Simulation summary

Q: What does DFT-PBE give for BaSc2O4 (space group P21/m)?
A: The cell volume (14 atoms) is 219.9 Å³.

Task: estimate the DFT-r2SCAN result for tetragonal CoPt$_4$Fe$_3$ (space group I4/mmm) (remark: not the ground state).
Answer: volume of the unit cell (16 atoms) 220.9 Å³

Task: estimate the PET-OMat-S (machine-learned potential) result for orthorhombic osmium tetraphosphide (OsP$_4$) (space group C222$_1$).
Answer: volume of the unit cell (20 atoms) 317.1 Å³

Task: estimate the OFR2 result for cubic MgLa$_2$Al (space group Fm$\bar{3}$m).
Answer: unit cell volume 452.6 Å³ and number of formula units Z 4

Task: estimate the r2SCAN+rVV10 result for trigonal HfSSe (space group P$\bar{3}$m1).
Answer: cell volume V (6 atoms) 142.2 Å³

Q: What does DFT-r2SCAN give for Li6VBr2Cl6 (space group Fm-3m)?
A: The conventional cell volume is 1132 Å³ and the number of formula units Z is 4.

Task: estimate the DFT-PBE result for orthorhombic Li$_4$Ba$_3$As$_4$ (space group Immm).
Answer: unit-cell volume 538.1 Å³ and number of atoms in the cell 22

Task: estimate the DFT-PBEsol result for ε-tantalum(III) nitride (space group P$\bar{6}$2m).
Answer: unit-cell volume 67.45 Å³ and number of formula units Z 3